Sr2NiPtZn6 (Fm-3m, #225) | r²SCAN | volume of the conventional unit cell (Z = 4): 841.2 Å³ | volume per atom: 21.03 Å³
CdHg6Te7 (R3m, #160) | GGA-PBEsol | volume of the conventional unit cell (hexagonal axes, Z = 3): 1447 Å³
K2PbCr2O8 (R-3m) | r²SCAN+rVV10 | volume of the conventional unit cell (hexagonal axes): 571.7 Å³ | number of atoms in the cell: 39 | volume per atom: 14.66 Å³
ordered CoCuIn0.5Ga0.5 (P-6m2, #187) | MACE-MPA-0 (machine-learned potential) | volume of the conventional unit cell: 81.19 Å³ | number of atoms in the cell: 6 | volume per atom: 13.53 Å³
GeSi2C3 (P3m1, #156) | GGA-PBEsol | volume of the conventional unit cell (12 atoms): 130.1 Å³
Rb2NaLuF6 (Fm-3m) | r²SCAN | volume of the conventional unit cell: 671.6 Å³ | number of atoms in the cell: 40 | volume per atom: 16.79 Å³
ordered ThSb0.5P0.5 (R-3m, #166) | GGA-PBEsol | volume of the conventional unit cell (hexagonal axes, 12 atoms): 331.3 Å³
V6MoFe (Pm-3, #200) | GGA-PBEsol | volume of the conventional unit cell: 103.6 Å³ | number of atoms in the cell: 8
CsFeO2 (I-42d, #122) | HSE | volume of the conventional unit cell: 297.1 Å³ | number of formula units Z: 4
SrCu3Ag2 (P6/mmm, #191) | r²SCAN | volume of the conventional unit cell: 108.4 Å³ | number of atoms in the cell: 6 | volume per atom: 18.07 Å³
CdPb4Te5 (I4/mmm, #139) | r²SCAN | volume of the conventional unit cell: 673.2 Å³ | number of atoms in the cell: 20
SrAg6Si2 (P4/mmm, #123) | r²SCAN+rVV10 | volume of the conventional unit cell (Z = 1): 167.9 Å³ | volume per atom: 18.66 Å³